We ran DFT-r2SCAN on SnHg4Se2Te3 in Cm, #8 and found that its lowest optical phonon at the zone centre (negative if imaginary) is -37.95 cm⁻¹.
When LaOsSi3 in I4mm, #107 (biaxially strained by -3% in the (001) plane) is calculated with DFT-PBEsol (remark: without LO-TO splitting), the top optical phonon is 424 cm⁻¹.
Experiment gives unstrained Mg2Si (cubic, Fm-3m) a band gap of 0.77 eV. We ran DFT-HSE06 on magnesium silicide in Fm-3m, #225 (+1% [111] uniaxial strain) and found that its calculated band gap is 0.55 eV.
When SrCoSi6 in P4/mmm, #123 is calculated with DFT-r2SCAN, the volume is 16.3 Å³ per atom.
When Fd-3m YIr2(111) on C2/c Ta2O5(110) is calculated with r2SCAN+rVV10, the shortest distance across is 2.15 Å and the interface dipole is -1.33 eV.
When Hf3Ta2Ge3 in P6_3/mcm, #193 is calculated with DFT-r2SCAN (remark: metallic, and in good metals electrons carry most of the heat), the bulk over shear modulus is 2.34, the longitudinal sound speed is 4.46 km/s, the transverse sound speed is 2.33 km/s, the mean sound speed is 2.60 km/s, the Debye temperature is 296 K and the minimum lattice thermal conductivity is 0.74 W/(m K).
We ran DFT-r2SCAN on CsRbPbF6 in P312, #149 and found that its mean electron mass is 1.50 electron masses.
When wurtzite MgTe in P63mc is calculated with r2SCAN+rVV10 and r2SCAN, the mean longitudinal polar phonon is 36 meV.
When MgCd4S5 in R3m (-3.6% biaxial strain in the (11-20) plane) is calculated with vdW-DF2, the calculated smallest direct gap is 0.927 eV.
We ran DFT-r2SCAN on GdCuSnSe3 in Cmcm, #63 and found that its net moment is 0.00 μB per atom.
When Cu6AgZn6 in I4/mmm, #139 is calculated with DFT-r2SCAN, the bulk modulus is 131 GPa.
We ran r2SCAN+rVV10 on Ba6Te3SCl2 in C2/m, #12 and found that its states at the Fermi level is 0.37 per eV per atom.
When the complex formed by substitutional Pt and a Na interstitial defect in silicon is calculated with DFT-HSE06, the binding energy (positive if they attract) (Fermi level at the valence band's top) is -0.16 eV, the binding energy (positive if they attract) (Fermi level at mid-gap) is 0.28 eV, the binding energy (positive if they attract) (Fermi level at the conduction band's bottom) is 0.84 eV and the binding energy (positive if they attract) (between neutral defects) is 0.85 eV.
When holes in KSr(CO3)F in P-6m2 is calculated with HSE06+SOC, the highest power factor over relaxation time (300 K) is 12 ×10¹⁰ W/(m K² s), the highest power factor over relaxation time (600 K) is 21 ×10¹⁰ W/(m K² s) and the highest power factor over relaxation time (900 K) is 26 ×10¹⁰ W/(m K² s).
When ScZrTe4 in P2/m, #10 is calculated with r2SCAN+rVV10, the volume is 30.6 Å³ per atom.
When CuZn2InSe4 in I-42m, #121 is calculated with DFT-r2SCAN, the bulk modulus is 63 GPa.
When a substitutional N impurity at the O site in magnesium orthotitanate in P4_122, #91 (8d site (0.26, 0.48, 0.98)) is calculated with r2SCAN with HSE06 band edges (remark: further charges may be stable), the emission width at 300 K (electron capture at charge 0) is 0.78 eV.
We ran r2SCAN+rVV10 with HSE06 band edges on a substitutional Si impurity at the N site in C4H6AgN3 in I-42d, #122 (defect on 16e at 0.12, 0.72, 0.23, at the chemical potentials of the phases the host would decompose to) and found that its formation energy with Fermi level at valence band top (charge +1) is 4.09 eV, its formation energy with Fermi level at valence band top (charge 0) is 4.44 eV and its formation energy with Fermi level at valence band top (charge -1) is 6.44 eV.
We ran Boltzmann equation in r2SCAN+rVV10 on diphosphorus trisulfide in Pnn2, #34 (temperature: 300) and found that its mean lattice thermal conductivity at 300 K by the Boltzmann equation in r2SCAN is 3.81 W/(m K), its lattice thermal conductivity in its worst direction at 300 K by the Boltzmann equation in r2SCAN is 0.59 W/(m K), its ratio of the lattice thermal conductivity in r2SCAN with dispersion forces at 300 K in the best direction to that in the worst is 12.5, its mean width of the phonons, as a share of their frequency, in r2SCAN with dispersion forces at 300 K is 1.2 % and its share of the lattice thermal conductivity that is tunnelling between modes at 300 K by the Boltzmann equation in r2SCAN is 6.00 %.
When La2ScMg in P4/mmm, #123 is calculated with DFT-r2SCAN, the quadrupole coupling size (Sc) is 9.75 MHz, the highest NQR line (Sc) is 2.09 MHz, the field gradient Vzz (Mg) is -0.11 ×10²¹ V/m², the field gradient's asymmetry (Mg) is 0.00, the quadrupole coupling size (Mg) is 0.506 MHz and the highest NQR line (Mg) is 0.152 MHz.
When ScNbCo in C2/m, #12 is calculated with DFT-r2SCAN, the resistivity times mean free path along worst axis is 27.9 ×10⁻¹⁶ Ω m².
When MgCdHg6S8 in P-42m is calculated with LMBJ, the calculated widest gap near the Fermi level is 1.341 eV and the calculated gap between filled and empty levels is 1.341 eV.
We ran DFT (LDA) on CBrN in Pmmn, #59 (remark: doubtful: it relaxed to a cell whose proportions differ from the given one's by over 8%) and found that its volume is 19.9 Å³ per atom.
We ran DFT-r2SCAN on Ca2LaRuO6 in P-1, #2 and found that its highest phonon frequency is 700 cm-1, its mean phonon frequency is 319 cm-1, its Debye temperature of the mean phonon frequency is 613 K, its widest phonon gap is 21 cm-1, its zero point energy is 59.4 meV/atom and its isochoric specific heat at 298 K is 0.481 J/(g K).